Simulation summary

CoFe in Amm2 | DFT (PBE) | unit cell volume 136.9 Å³ | number of atoms in the cell 12 | volume per atom 11.41 Å³
Pd$_{3}$Si in I$\bar{4}$ | DFT (r2SCAN) | volume of the unit cell (32 atoms) 457.9 Å³ | volume per atom 14.31 Å³
PbSiAs2 in I-42d | DFT (r2SCAN) | conventional cell volume 403.2 Å³ | number of atoms in the cell 16
Zn$_{5}$In$_{4}$N$_{6}$ in R$\bar{3}$m | DFT (r2SCAN) | unit-cell volume (hexagonal axes) 716.4 Å³ | number of atoms in the cell 45